DFT results

BaSrSnBr6 (P42nm); r²SCAN+rVV10; mean Bader atomic volume of barium: 28.6 Å3; mean Bader atomic volume of strontium: 19.8 Å3; mean Bader atomic volume of tin: 23.8 Å3; mean Bader atomic volume of bromine: 45.0 Å3
Ge1 Pt2 Sr2 (C2/c); r2SCAN; calculated VBM–CBM gap: 0.00 eV
Cd2 Hg2 S3 Te1 (Pm); PET-MAD-S 1.6 (machine-learned potential); shear modulus (VRH average): 12.98 GPa; E_VRH: 35.93 GPa; highest phonon frequency at q = 0 for the cell used in the calculation: 274.3 cm⁻¹; Hill-averaged Poisson ratio: 0.384; aggregate compressional wave velocity V_P: 3.297 km s⁻¹; shear sound speed (polycrystalline): 1.433 km s⁻¹
BiS₂ (bismuth disulfide) (C2/m); r²SCAN+rVV10; ΔH_f: -0.37 eV/atom
Ba₀.₅Sr₁.₅In₂O₅ (Ima2), chemically disordered alloy; HSE06; calculated band gap with SOC: 2.29 eV; calculated smallest direct gap: 2.29 eV; calculated bowing constant of the band gap: -0.10 eV
Mg2 Ni21 P6 (Fm3̄m); r2SCAN; mean net atomic charge of Mg from Bader analysis: 1.61 e; mean net atomic charge of Ni from Bader analysis: -0.04 e; mean net atomic charge of P from Bader analysis: -0.38 e
Au1 Cu1 O4 Zn1 (Imma); r²SCAN+U; energy above hull (E_hull): 118 meV per atom; theoretical density: 7.18 g/cm3; formation enthalpy with spin-orbit coupling: -0.720 eV/atom
C2 In1 P1 Ta4 (P6̄m2); LAK; atomic volume: 15.0 A^3/atom
Al2 Y3 (P4/mbm); vdW-DF2; average DOS within approximately ±0.4 eV of the Fermi level: 1.258 states/eV per atom
Cd₂V₂O₇ (cadmium pyrovanadate) (C2/m), conduction electrons; HSE06 + spin-orbit coupling; Seebeck coefficient at 900 K and a carrier concentration of 1e+18 cm⁻³: -775 μV/K; Seebeck coefficient at 900 K and a carrier concentration of 1e+19 cm⁻³: -577 μV/K; Seebeck coefficient at 900 K and a carrier concentration of 1e+20 cm⁻³: -379 μV/K; Seebeck coefficient at 900 K and a carrier concentration of 1e+21 cm⁻³: -189 μV/K
Ag2HgSnSe4 (Pmn21), Nd on Hg's site, in the growth that favours it most; r²SCAN+rVV10 with HSE06 band edges; defect formation energy at mid-gap: 0.83 eV
Mg1 Sb4 Sr4 Zn1 (Cm), +1.5% biaxial strain in the (001) plane, other dimensions held; r2SCAN; mean distance to the closest neighbouring atom: 3.047 Å; shortest Sb nearest-neighbour distance: 2.816 Å; d_max from Sb to its first coordination shell: 3.508 Å